Calculated properties

r2SCAN meta-GGA predicts that Sc4PdAu2Ga (R-3m) has a nearest-neighbour Sc–Pd distance of 2.85 Å, a nearest-neighbour Sc–Au distance of 2.86 Å and a nearest-neighbour Sc–Ga distance of 2.93 Å.
r2SCAN meta-GGA predicts that Co3Rh4 (I4/mmm) has a reflectivity at 450 nm of 66 %, a reflectivity at 550 nm of 68 %, a reflectivity at 633 nm of 70 % and a reflectivity at 650 nm of 71 %.